Cu₂Ga₂TeSe₃ in C2, no. 5 was studied in hybrid DFT (HSE06), where its theoretical band gap equals 1.31 eV.